Simulation summary

indium osmium technetium oxide (In₄Os₃TcO₁₄) in R3̄m, u: 3.2, j: 0.39, double counting: following, bands: r2scan, kelvin: 600 by r²SCAN+DMFT at 600 K with U = 3.2 eV and J = 0.39 eV, paramagnetic → DMFT spectral gap in the paramagnetic state 0.0 eV, largest screened local moment along one axis from paramagnetic DMFT 2.23 Bohr magnetons, maximum instantaneous local moment along a single axis (DMFT) 2.58 Bohr magnetons
Mg-Ti-Ga compound MgTi₅Ga₃ in P6₃/mcm by r²SCAN+DMFT at 600 K with a fixed double counting, paramagnetic → DMFT spectral gap in the paramagnetic state 0.0 eV, DFT+DMFT mass enhancement factor 1.20, Sommerfeld constant per formula unit calculated within DMFT 22.5 mJ/(mol K²), maximum instantaneous local moment along a single axis (DMFT) 1.63 Bohr magnetons, largest screened local moment along one axis from paramagnetic DMFT 0.20 Bohr magnetons